First-principles data

- amorphous B69Al31 oxide: r2SCAN+rVV10 (remark: a learned potential made the glass) volumetric mass density 2.208 g cm⁻³, Young's modulus 46.002 GPa, average coordination number of the cations 3.467, mean nearest-neighbour bond distance 1.537 Å, E_form -2.706 eV/atom
- NbMoPd (No. 129), (001) biaxial strain, ε = +1%: CHGNet 0.3.0 (machine-learned potential) softest optical mode frequency at q = 0 (negative if unstable) 58.49 cm⁻¹
- indium vanadate-V, O vacancy (Vac_O), Wyckoff position 4g (0.29, 0.4, 0.04), chemical potential limit giving the lowest defect formation energy: r2SCAN with HSE06 band edges (remark: further charges may be stable) formation energy for EF in the middle of the band gap -0.18 eV
- C11H14BrNO2 (No. 2): r2SCAN+rVV10 ΔEf -0.22 eV/atom
- Zr6FeRu5 (No. 71): DFT-r2SCAN shortest Zr–Fe bond length 2.80 Å, shortest Zr–Ru bond length 2.81 Å
- Mg3SnSeTe3 (No. 160): DFT-HSE06 calculated lowest direct bandgap 1.541 eV
- La5Ge3 (No. 193): DFT-r2SCAN ħω_p 1.73 eV, root-mean-square Fermi velocity 2.33 ×10⁵ m/s, smallest principal plasma frequency 1.64 eV, largest intraband plasma frequency 1.89 eV
- Ti2MoCo4Al (No. 123), double counting: fixed, bands: pbesol, kelvin: 600: PBEsol+DMFT at 600 K with a fixed double counting, paramagnetic PM-state E_gap (DMFT) 0.0 eV, DMFT mass enhancement 1.85, DMFT Sommerfeld coefficient per mole of formula units 63.1 mJ/(mol K²), maximum persistent local magnetic moment along one axis in the paramagnetic state (DMFT) 0.60 μB, largest instantaneous local magnetic moment along one axis from DMFT 1.82 μB
- Mo3Cr (No. 71), (001) biaxial strain, ε = +2%: SevenNet-0 (machine-learned potential) (remark: doubtful: it relaxed to a cell whose proportions differ from the given one's by over 8%) softest optical mode frequency at q = 0 (negative if unstable) 114.9 cm⁻¹
- Bi3Al5O12 (Ia-3d, cubic), antisite Bi on the Al sublattice, at (0, 0, 0) on Wyckoff site 16a, growth optimized to form this defect: r2SCAN with HSE06 band edges (remark: further charges may be stable) formation energy at the VBM for charge state 0 1.71 eV
- ZnZrNb2O8 (P2): DFT-r2SCAN shortest Nb–O bond length 1.87 Å, shortest Zn–O bond length 2.03 Å, shortest Zr–O bond length 2.05 Å
- RhTaO4 (No. 109): DFT-r2SCAN average partial charge on rhodium by Bader partitioning 1.47 e, average partial charge on tantalum by Bader partitioning 3.02 e, average partial charge on oxygen by Bader partitioning -1.12 e
- Sr2SiS4 (P21/m), Si vacancy: r2SCAN with HSE06 band edges (remark: further charges may be stable; By its imaginary polar vibration the perfect crystal would distort at 0 K, and these numbers are for the undistorted form) spectral width of the emission at room temperature (h⁺ capture, initial q = -4) 0.51 eV
- YThBeAl2Si3 (No. 186): DFT-r2SCAN ΔEf -0.49 eV/atom
- C17H17NO4Zn (No. 5): r2SCAN+rVV10 m*h,b 2.7 m0, mh* (∥ c) 2.9 m0
- Mg3Mn(BF4)8 (No. 12): r2SCAN+rVV10 shear modulus 21 GPa, Young's modulus 49 GPa